First-principles data

monoclinic Ti2P2O9 (P21/c, No. 14), under uniaxial strain of +0.8% in the [010] direction; HSE06; calculated band gap: 4.77 eV
orthorhombic Ca-Ru-Zn compound Ca3Ru2Zn9 (Immm, No. 71); r2SCAN; permittivity at 633 nm (ε1): -6.5; permittivity at 633 nm (ε2): 17
monoclinic VSbF2 (C2/m, No. 12); r2SCAN+U+rVV10 (remark: has imaginary modes; may be too low, without LO-TO splitting); highest phonon frequency: 475 cm-1
cubic yttrium oxide, carbon dopant on an yttrium site, on the 24d position, fractional coordinates 0.28, 0, 0.25; HSE06; zero phonon line (hole capture at charge -2): 5.18 eV; relaxation energy (hole capture at charge -2): 1.46 eV; mean phonon energy (hole capture at charge -2): 97 meV; lower bound on the Huang Rhys factor (hole capture at charge -2): 15.1; classical barrier to nonradiative capture (hole capture at charge -2): 2.37 eV; emission peak if radiative (hole capture at charge -2): 3.72 eV